rosiaite-type manganese(II) antimonate
functional: r2SCAN+U
density: 5.96 g/cm³

CaLuPd$_2$ (space group P4/mmm)
functional: DFT-r2SCAN
density: 8.49 g/cm³
energy above competing phases: -9 meV/atom
cohesive energy: 4.49 eV/atom
states at Fermi level: 0.51 per eV per atom